We ran r2SCAN+rVV10 on In2Bi(11-20) (space group P63/mmc, No. 194) (outermost layer In2Bi, subsurface In2Bi) and found that its work function is 4.00 eV.

When C16H20INO2 (space group P-1, No. 2) is calculated with r2SCAN+rVV10 shifted to the HSE06 gap, the calculated onset above band gap is 0.24 eV, the onset of direct absorption at 10 per μm is 2.70 eV, the direct absorption at 589 nm is 0.00 per μm and the efficiency of an ideal solar cell 0.5 μm thick by direct absorption is 10.9 %.

When In5SnSb3Te(1-11) (space group P1, No. 1) (outermost layer 5 In, subsurface SnSb3Te) is calculated with r2SCAN+rVV10, the work function is 3.35 eV.

When KLi2YCl6 (space group R3) is calculated with r2SCAN+rVV10, the calculated least direct gap is 5.68 eV.